Formula & Space group & Theory & Remark & Result \\
\hline
RbCuFe2Se4 & P31 & HSEsol & - & cell volume V 588.2 Å³; number of atoms in the cell 24 \\
AgBa$_{2}$Si & R3m & MACE-MPA-0 (machine-learned potential) & - & volume of the unit cell (hexagonal axes, 12 atoms) 492.6 Å³ \\
CuClF$_{10}$ & P2$_{1}$/c & r2SCAN+rVV10 & - & cell volume (Z = 2) 304.1 Å³; volume per atom 12.67 Å³ \\
InNiPt$_{2}$ & P4/mmm & DFT (r2SCAN) & - & cell volume V (Z = 1) 60.68 Å³ \\
CuRh$_{2}$Mg$_{3}$ & P4/mmm & DFT (LDA) & - & volume of the unit cell 85.61 Å³; number of atoms in the cell 6 \\
In$_{3}$Pd$_{2}$IrY$_{3}$ & P-62m & DFT (r2SCAN) & - & cell volume V (9 atoms) 195.6 Å³; volume per atom 21.73 Å³ \\
VPt4Si5 & P3m1 & hybrid DFT (HSE06) & - & cell volume 159.4 Å³; number of atoms in the cell 10 \\
AlIn$_{3}$Sb$_{4}$ & Amm2 & PET-OMat-S+D3(BJ) (machine-learned potential) & - & cell volume V 535.5 Å³; number of atoms in the cell 16 \\
Sc$_{3}$C$_{2}$ & P-3m1 & optB88-vdW & - & volume of the conventional unit cell 81.65 Å³; number of atoms in the cell 5 \\
Al$_{4}$NiCo$_{5}$Ta$_{2}$ & I4/mmm & HSE12s & - & cell volume V 287.5 Å³; number of formula units Z 2; volume per atom 11.98 Å³ \\
Ti2NbIn & Fm-3m & PET-OMAD-S (machine-learned potential) & - & unit cell volume (Z = 4) 278.6 Å³ \\
Ti$_{2}$MoHfN$_{4}$ & Pmmm & PET-MAD-S 1.6 (machine-learned potential) & - & unit-cell volume (8 atoms) 81.95 Å³ \\
Mn$_{2}$Zr$_{2}$CSn$_{2}$ & I4/mmm & DFT (r2SCAN) & doubtful & unit cell volume (14 atoms) 253.0 Å³; volume per atom 18.07 Å³ \\
Lu & P6$_{3}$/mmc & optB88-vdW & - & cell volume V 55.96 Å³; number of atoms in the cell 2 \\
Cu$_{2}$CaO$_{3}$ & Pmma & r2SCAN+U & - & volume of the conventional unit cell (12 atoms) 142.4 Å³ \\
Ti$_{6}$CN$_{5}$ & C2/m & PET-OMAD-S (machine-learned potential) & - & volume of the conventional unit cell (24 atoms) 225.0 Å³ \\
NiPtHf$_{2}$Si$_{2}$ & R3m & DFT (PBEsol) & - & conventional cell volume (hexagonal axes) 307.2 Å³; number of atoms in the cell 18; volume per atom 17.07 Å³ \\
Co2PCl & P3m1 & DFT (PBEsol) & - & volume of the unit cell (Z = 1) 56.15 Å³ \\
Al$_{2}$Sc$_{3}$C$_{2}$PO$_{2}$ & R-3m & DFT (r2SCAN) & - & cell volume (hexagonal axes, Z = 3) 385.5 Å³; volume per atom 12.85 Å³ \\
Hg$_{3}$ZnSTe$_{3}$ & R3m & SevenNet-0 (machine-learned potential) & - & unit cell volume (hexagonal axes) 780.0 Å³; number of formula units Z 3 \\
ZnAgZr & P-62m & DFT (LDA) & - & unit cell volume (9 atoms) 156.1 Å³ \\
PuKCs$_{2}$Cl$_{6}$ & P2$_{1}$/c & r2SCAN+rVV10 & - & unit cell volume (20 atoms) 695.6 Å³ \\
LaCrO₃ (lanthanum chromite) & R3̄c & CHGNet 0.3.0 (machine-learned potential) & - & unit cell volume (hexagonal axes) 368.1 Å³; number of formula units Z 6; volume per atom 12.27 Å³ \\
Cs$_{2}$Se$_{5}$ & C2/m & revTPSS & - & unit cell volume 493.3 Å³; number of atoms in the cell 14 \\